Simulation summary

Cu3Fe2(SeO3)6 (P2_1/c)
functional: r2SCAN+U
separation of the two highest valence bands in the VBM spin channel: 0.12 eV

Ra2La2Mn4O11 (Cmmm)
functional: r2SCAN+U
separation of the two highest valence bands in the VBM spin channel: 0.00 eV

AgHgNiF6 (C2/c)
functional: r2SCAN+U
separation of the two highest valence bands in the VBM spin channel: 0.01 eV

CeNi(PO4)2 (P-3m1)
functional: r2SCAN+U
separation of the two highest valence bands in the VBM spin channel: 0.00 eV

manganese bismuth selenide (Bi2MnSe4) (Fd-3m)
functional: r2SCAN+rVV10
separation of the two highest valence bands in the VBM spin channel: 0.00 eV

GdHI2 (P6_3/mmc)
functional: r2SCAN+rVV10
separation of the two highest valence bands in the VBM spin channel: 0.18 eV

Cs3Bi3NpSe8 (R-3m)
functional: r2SCAN+rVV10
separation of the two highest valence bands in the VBM spin channel: 0.19 eV

Fe3OF7 (Cc)
functional: r2SCAN+U
separation of the two highest valence bands in the VBM spin channel: 0.05 eV

Cr2TiS4 (Cm)
functional: r2SCAN meta-GGA
separation of the two highest valence bands in the VBM spin channel: 0.28 eV

Cs2TaI4Cl2 (C2/m)
functional: r2SCAN+rVV10
separation of the two highest valence bands in the VBM spin channel: 1.19 eV

Sr2CuGe2O7 (P-42_1m)
functional: r2SCAN meta-GGA
separation of the two highest valence bands in the VBM spin channel: 0.00 eV

NaLi2PdCl6 (P1)
functional: r2SCAN meta-GGA
separation of the two highest valence bands in the VBM spin channel: 0.84 eV
energy offset to the valence-band maximum of the other spin channel: 0.84 eV

Li2Fe(PO4)2 (P-1)
functional: r2SCAN+U
separation of the two highest valence bands in the VBM spin channel: 0.04 eV

CaHgF5 (C2/c)
functional: r2SCAN meta-GGA
separation of the two highest valence bands in the VBM spin channel: 0.18 eV

CuNi2(SeO3)2Cl2 (C2/m)
functional: r2SCAN+U+rVV10
separation of the two highest valence bands in the VBM spin channel: 0.23 eV

PrSmBr5 (P21/m)
functional: r2SCAN+rVV10
separation of the two highest valence bands in the VBM spin channel: 0.00 eV

C4H10Cl2CuN2O4 (C2/c)
functional: r2SCAN+rVV10
separation of the two highest valence bands in the VBM spin channel: 0.01 eV

V2AtBr5 (C2)
functional: r2SCAN+U+rVV10
separation of the two highest valence bands in the VBM spin channel: 0.05 eV

MgTi4O8 (F-43m)
functional: r2SCAN+U
separation of the two highest valence bands in the VBM spin channel: 0.04 eV

Cd2CoBr6 (P-31m)
functional: r2SCAN+U+rVV10
separation of the two highest valence bands in the VBM spin channel: 0.00 eV

BaGd2CuO5 (Pnma)
functional: r2SCAN meta-GGA
separation of the two highest valence bands in the VBM spin channel: 0.00 eV

NaGdCl4 (P-1)
functional: r2SCAN+rVV10
separation of the two highest valence bands in the VBM spin channel: 0.00 eV

LiCeOS (P4/nmm)
functional: r2SCAN meta-GGA
separation of the two highest valence bands in the VBM spin channel: 0.00 eV

Li4ZnNpO6 (C2)
functional: r2SCAN meta-GGA
separation of the two highest valence bands in the VBM spin channel: 0.47 eV
energy offset to the valence-band maximum of the other spin channel: 0.41 eV